Calculated properties

## trigonal AsBi$_{5}$Ga$_{5}$In (P3m1, #156)
GGA-PBEsol results
V/N: 31.1 Å^3/atom